{"formula": "CdZnO2", "sg": "P3m1, No. 156", "case": "F atom occupying an O lattice site (F_O) (next to 4 Zn), 1 out of 16", "xc": "DFT-PBEsol", "calculated occupied-unoccupied gap [eV]": 0.000}
{"formula": "WMo3S6Se2", "sg": "Cm, No. 8", "case": "neutral Mo-site vacancy (V_Mo) (site 1 of 3), 24-atom simulation cell", "xc": "WC", "calculated occupied-unoccupied gap [eV]": 0.073}
{"formula": "2H-molybdenum disulfide", "case": "In atom occupying a Mo lattice site (In_Mo), 1 out of 8", "xc": "PBE0", "calculated occupied-unoccupied gap [eV]": 0.657, "total magnetization of the cell [Bohr magnetons]": 1, "largest atomic spin magnetic moment [Bohr magnetons]": 0.174}
{"formula": "Cd2HgSeTe2", "sg": "P3m1, No. 156", "case": "Ag atom occupying a Cd lattice site (Ag_Cd) (next to 1 Se and 3 Te), 1 out of 8", "xc": "WC", "calculated occupied-unoccupied gap [eV]": 0.000}
{"formula": "Bi2Sb4Se2Te7", "sg": "P1, No. 1", "case": "neutral Sb-site vacancy (V_Sb) (site 3 of 4), 30-atom simulation cell", "xc": "PBE0", "calculated occupied-unoccupied gap [eV]": 0.748, "largest atomic spin magnetic moment [Bohr magnetons]": 0.221}